Computed values

Y3AlSe2 in C2/m, monoclinic / PBEsol / unit cell volume (Z = 2): 288.8 Å³
Ge3Sn in P-4m2, tetragonal / PET-OMAD-S (machine-learned potential) / unit cell volume: 102.5 Å³ / number of formula units Z: 1
Cd2Mg2SSe3 in Amm2, orthorhombic / r2SCAN-L / unit cell volume: 424.9 Å³ / number of formula units Z: 2
V6CoPd in Pm-3, cubic / PBEsol / unit cell volume: 102.1 Å³ / number of atoms in the cell: 8
PtTe in R-3m, rhombohedral / PBE+D3 / unit cell volume (hexagonal axes, 12 atoms): 268.2 Å³
Tl2CuICl3 in Immm, orthorhombic / r2SCAN+rVV10 / unit cell volume (Z = 2): 406.6 Å³
Ga5Al7O16 in R3m, rhombohedral / r2SCAN / unit cell volume (hexagonal axes): 908.0 Å³ / number of formula units Z: 3
strontium scandate (SrSc2O4) in Cmcm, orthorhombic / r2SCAN / unit cell volume (Z = 4): 352.0 Å³